Crystal, Space group, System, Functional, Remark, Result, expt.
Mo2Ta8NbTi, P-1, -, DFT-r2SCAN, -, density of states within about 0.4 eV of the Fermi energy 1.050 states/eV per atom; ΔE_mix vs. C2/m NbTa4Mo and C2/m TiTa4Mo 1.363 meV atom⁻¹, -
BaSr3Te4, Pm-3m, -, r2SCAN+rVV10 and r2SCAN, -, electron Fröhlich coupling constant 1.57; polaron binding energy for electrons 31 meV; polaron mass for electrons 0.51 mₑ; dimensionless Fröhlich hole–phonon coupling constant 1.84; binding energy of the hole polaron 36 meV; polaron effective mass m_p* (holes) 0.87 mₑ, -
C4H16CaCl2N8O4, P21/c, -, DFT-HSE06, -, calculated E_g^dir 6.94 eV; calculated band-gap energy (incl. SOC) 6.87 eV, -
CoAuS2, R-3m, -, DFT-r2SCAN, -, electron effective mass 0.51 mₑ, -
Sn5Y2, Pmmn, -, DFT-r2SCAN, -, elastic modulus c11 117 GPa; elastic modulus c12 55.3 GPa; elastic modulus c13 32.9 GPa; elastic modulus c22 107 GPa; elastic modulus c23 37.6 GPa; elastic modulus c33 93.5 GPa, -
AlYO2S, P4mm, -, DFT-PBEsol, -, bulk modulus 126 GPa, -
carborundum, Pbca, -, "G0W0@r2SCAN, with spin-orbit coupling where it matters, averaged at 300 K, over all directions", -, G₀W₀ mean hole effective mass m_h* 0.82 mₑ, "SiC (4H, P63mc): hole mass 1 m_e (300 K)"
calcium metaniobate, P21/c, "temperature: 300, grain: 20, mass of: Ca, mass: 87.6", "Boltzmann equation in r2SCAN, with Ca's mass set to 87.6", -, "wave-like tunneling fraction of the lattice thermal conductivity at 300 K from the Boltzmann transport equation in r2SCAN with the mass of one element altered 16.88 %; four-phonon scattering fraction for heat-carrying modes at 300 K from the Boltzmann transport equation with r2SCAN and an altered atomic mass for one element 5.6 %; mean free path above which phonons carry half of the heat at 300 K (Boltzmann transport equation, r²SCAN, altered mass for one element) 16.7 nm; κ_ph,a (300 K, r2SCAN BTE, modified mass for one atomic species) 5.54 W/m-K; κ_l,b (300 K, BTE, r2SCAN, mass substitution on one element) 3.36 W/m-K; κ_L along c at 300 K (r2SCAN BTE, mass of one atomic species changed) 3.33 W/m-K", -
Sn2AuAs, R-3m, -, DFT-r2SCAN, -, real permittivity ε′ at 633 nm -26; imaginary dielectric function ε_2(633 nm) 28, -
Ti3C2Si, P63/mmc, "Nb substitutional on Si, on 1 of 8 sublattice sites", DFT-r2SCAN, -, density of states within about 0.4 eV of the Fermi energy 0.346 states/eV per atom, -
AlGaPdRu, Pmmm, -, DFT-r2SCAN, -, nearest-neighbour bond length d(Pd–Al) 2.61 angstrom; nearest-neighbour bond length d(Ru–Ga) 2.61 angstrom, -
C10H10Br2CdN6O2, P-1, lattice parameters set to C10H10Cl2CdN6O2 values, vdW-DF2, doubtful, hole eff. mass (directional harmonic avg.) 1.651 mₑ, -
CrGaTeO6, P42nm, -, r2SCAN+U, -, elastic modulus c11 287 GPa; elastic modulus c12 185 GPa; elastic modulus c13 143 GPa; elastic modulus c33 473 GPa; elastic modulus c44 122 GPa; elastic modulus c66 211 GPa, -
Ga2BaSi2Se8, P422, -, r2SCAN+rVV10, -, mass density 4.27 g cm⁻³; energy relative to the most stable decomposition products 44 meV atom⁻¹; cohesive energy 3.92 eV/atom, -
Mo5Ti3, Im-3m, -, DFT-PBEsol, -, lowest zone-center optical phonon frequency (negative if imaginary) 164.1 cm-1, -
tetragonal NbPd3(112) deposited on hexagonal Nb4AlC3(0001), -, -, r2SCAN+rVV10, -, work of separation 4.48 J/m2; shortest interatomic distance across the interface 2.61 angstrom; work function of the film minus that of the substrate 0.40 eV, -
TiCrBiO6, P42nm, -, r2SCAN+U, -, bulk modulus 198 GPa, -
Pm2PrTl3Te6, C2/m, -, r2SCAN+rVV10, -, density of states effective mass for electrons 2.1 mₑ; conduction band effective density of states N_c at 300 K 7.5e+19 per cm³; CB1–CB2 separation 0.24 eV; hole effective mass 0.22 mₑ; valence-band density-of-states effective mass 0.22 mₑ; effective density of states for holes at T = 300 K 2.5e+18 per cm³, -
calcium dioxide, C2/c, -, DFT-r2SCAN, -, "square root of the a-axis mean-square displacement of Ca at 298 K 0.080 angstrom; Ca rms displacement from equilibrium along b, ⟨u_b²⟩^(1/2), at 298 K 0.077 angstrom; root mean square atomic displacement (Ca, ∥ c, 298 K) 0.079 angstrom; square root of the a-axis mean-square displacement of O at 298 K 0.090 angstrom; O rms displacement from equilibrium along b, ⟨u_b²⟩^(1/2), at 298 K 0.090 angstrom; root mean square atomic displacement (O, ∥ c, 298 K) 0.086 angstrom", -
Bi6AgPt, R-3, -, r2SCAN+rVV10, -, intensity reflection coefficient at 450 nm 68 %; intensity reflection coefficient at 550 nm 70 %; intensity reflection coefficient at 633 nm 74 %; intensity reflection coefficient at 650 nm 75 %, -
PtRh6Mo3, P21/m, -, DFT-r2SCAN, -, Drude plasma frequency 3.00 eV; root mean square (RMS) electron velocity on the Fermi surface 2.41 ×10⁵ m/s; resistivity–mean free path product (ρλ) 15.0 ×10⁻¹⁶ Ω m²; min. plasma freq. 2.40 eV; ħω_p (max) 3.52 eV; ρλ product along the best axis 11.1 ×10⁻¹⁶ Ω m², -
Ra2UTiO6, I4/mmm, -, r2SCAN+U, -, net magnetic moment μ 0.00 μB per atom, -
YZnGa2Al4, P4/mmm, -, DFT-PBEsol, -, formation enthalpy -0.20 eV/atom, -
AlInBaTe4, P4/nbm, -, r2SCAN+rVV10, -, formation enthalpy -1.01 eV/atom, -